Calculated properties

When Ga$_{2}$ScZr in #47 is calculated with PET-OMat-S (machine-learned potential), the cell volume V is 75.55 Å³ and the number of atoms in the cell is 4.
When MoNb$_{2}$ in #164 is calculated with PBE, the cell volume V is 51.48 Å³ and the number of atoms in the cell is 3.
When Ga$_{2}$ScZr$_{2}$ in #127 is calculated with r2SCAN, the cell volume V (Z = 2) is 200.3 Å³ and the volume per atom is 20.03 Å³.
We ran SG4 on MgTi2CuZn2CdSi2 in Amm2, No. 38 and found that its cell volume V (18 atoms) is 276.7 Å³ and its volume per atom is 15.37 Å³.
We ran BEEF-vdW on A15 PdTi$_{3}$ and found that its cell volume V (Z = 2) is 130.6 Å³.
We ran LDA on BaMg$_{3}$Se$_{4}$ in #194 and found that its cell volume V (Z = 2) is 362.5 Å³.
When Sn2Ge5Si in Fmm2 is calculated with PBEsol, the cell volume V is 807.0 Å³, the number of atoms in the cell is 32 and the volume per atom is 25.22 Å³.
We ran r2SCAN on BeMg3Se4 in R3m and found that its cell volume V (hexagonal axes) is 575.2 Å³ and its number of formula units Z is 3.
When Ca4Zn2SbAsBi2 in Cm is calculated with PBEsol, the cell volume V is 532.4 Å³, the number of formula units Z is 2 and the volume per atom is 26.62 Å³.
When Ni$_{3}$O$_{6}$Zn in #146 is calculated with r2SCAN+U, the cell volume V (hexagonal axes, Z = 3) is 276.6 Å³.
We ran PBE+SOC on SrCd in Pm-3m and found that its cell volume V (Z = 1) is 65.56 Å³.
We ran PBEsol on IrMgO$_{4}$ in #13 and found that its cell volume V is 129.2 Å³ and its number of atoms in the cell is 12.